Computed values

AuNa2Zn3 (space group R-3m, rhombohedral)
functional: r2SCAN
reflectivity for light of wavelength 450 nm: 78 %
reflectivity for light of wavelength 550 nm: 78 %
reflectivity for light of wavelength 633 nm: 79 %
reflectivity for light of wavelength 650 nm: 79 %

GeLaZn (space group P6/mmm, hexagonal)
functional: PBEsol
ΔE_f: -0.5 eV per atom

Bi2MoO8Pa (space group Cmmm, orthorhombic)
functional: r2SCAN
mean Bader charge on bismuth atoms: 2.02 e
mean Bader charge on protactinium atoms: 2.97 e
mean Bader charge on molybdenum atoms: 2.56 e
mean Bader charge on oxygen atoms: -1.20 e

NpAsP (space group P4/nmm)
functional: r2SCAN
6d orbital population per Np atom (occupied states): 2.6
5f orbital population per Np atom (occupied states): 4.0
normalized first moment of the occupied Np 5f projected density of states about E_F: -1.01 eV
4s orbital population per As atom (occupied states): 1.6
normalized first moment of the occupied As 4s projected density of states about E_F: -10.61 eV
4p orbital population per As atom (occupied states): 3.2

gahnite (Al2O4Zn), Mn_Zn center
functional: HSE06
charge-state transition level (2+/+) referenced to the VBM: 0.41 eV
charge-state transition level (2+/+) under the CBM: 5.57 eV
charge-state transition level (+/0) referenced to the VBM: 1.54 eV
charge-state transition level (+/0) under the CBM: 4.45 eV

Cu5Y (space group F-43m, cubic)
functional: HSE06
theoretical electronic band gap: 0.0 eV

LiTlCdSe3 (space group Cm)
functional: r2SCAN+rVV10
6s orbital population per Tl atom (occupied states): 1.2
centre of gravity of the occupied Tl 6s states with respect to the top of the valence band: -6.12 eV
6p orbital population per Tl atom (occupied states): 1.5
4d orbital population per Cd atom (occupied states): 10
centre of gravity of the occupied Cd 4d states with respect to the top of the valence band: -7.71 eV
4p orbital population per Se atom (occupied states): 4.8

N3Sr2V (space group C2/c, monoclinic)
functional: r2SCAN
root-mean-square displacement of nitrogen atoms along a at 298 K: 0.108 Å
root mean square displacement (RMSD) of N along the crystallographic b axis at 298 K: 0.104 Å
rms vibrational amplitude of nitrogen in the c direction at 298 K: 0.084 Å

amorphous Si68B32 oxynitride with 50% N
functional: r2SCAN+rVV10
remark: a learned potential made the glass
volumetric mass density: 2.444 g/cm^3
tensile modulus: 123.043 GPa
average cation coordination number: 3.615
mean bond length ⟨d⟩: 1.620 Å
ΔE_form: -1.814 eV per atom

NiO5Te2 (space group C2/c, monoclinic)
functional: r2SCAN+U
bulk modulus K: 39 GPa

CuF6Fe (space group R-3, rhombohedral)
functional: r2SCAN+U
Cu-projected mean phonon frequency: 285 1/cm
Fe-projected mean phonon frequency: 281 1/cm
F-projected mean phonon frequency: 309 1/cm

Rb2OsO5 (space group Pnma)
functional: r2SCAN
theoretical electronic band gap: 2.1 eV

B5CMg3 (space group P-62m, hexagonal)
functional: r2SCAN with the coupling to phonons
Sommerfeld constant from r2SCAN with any spin-orbit coupling correction included: 3.70 mJ/(mol K²)

CuNi8Sc3 (space group R3m, rhombohedral)
functional: r2SCAN
reflectivity for light of wavelength 450 nm: 56 %
reflectivity for light of wavelength 550 nm: 60 %
reflectivity for light of wavelength 633 nm: 66 %
reflectivity for light of wavelength 650 nm: 67 %

PbMnCr2O8 (space group C2/m)
functional: r2SCAN+U
absolute local spin moment on Mn including SOC: 4.04 μ_B

AgGa2Y (space group Pnma, orthorhombic)
functional: r2SCAN
stiffness matrix element C11: 150 GPa
stiffness matrix element C12: 67.4 GPa
stiffness matrix element C13: 45.9 GPa
stiffness matrix element C22: 150 GPa
stiffness matrix element C23: 57.8 GPa
stiffness matrix element C33: 168 GPa

Na2O4SiZn (space group Pna21, orthorhombic)
functional: r2SCAN
maximum phonon wavenumber: 997 1/cm
highest zone-center longitudinal optical phonon frequency: 997 1/cm
phonon band centre: 383 1/cm
equivalent Debye temperature for the first phonon frequency moment: 735 K
largest gap in the vibrational density of states (VDOS): 260 1/cm
zero-point vibrational energy (ZPVE): 71.3 meV atom⁻¹

Ba2Bi2SeSr2 (space group I4/mmm, tetragonal)
functional: r2SCAN+rVV10
hole effective mass in the ab plane: 1.5 m_0
hole effective mass along [001]: 0.23 m_0

BaLa4O15Ti4 (space group P3c1, trigonal)
functional: r2SCAN
volume per atom: 13 Å^3/atom

PdPtSTe3, Cu_Pt center in a sheet, on 1 of 4 sublattice sites
functional: LDA
mean density of states in a window of roughly ±0.4 eV centred on E_F: 0.438 states/eV per atom

Ba2Bi2Pt (space group C2/m, monoclinic)
functional: r2SCAN+rVV10
mean Bader charge on barium atoms: 1.23 e
mean Bader charge on platinum atoms: -1.14 e
mean Bader charge on bismuth atoms: -0.66 e

Zn2SeS (space group R3m)
functional: r2SCAN
electron effective mass in the ab plane: 0.17 m_0
m_e*[001]: 0.18 m_0

Th2PbC (space group R-3m)
functional: r2SCAN
electric field gradient V_zz at C: -0.06 ×10²¹ V/m²
(V_xx − V_yy)/V_zz at the C site: 0.00

YMn2BC (space group Cm)
functional: r2SCAN
net magnetization: 0.2 μ_B/atom